r²SCAN gives Hg2AgInSe4 [I-42m] a volume of 28.8 Å³/atom.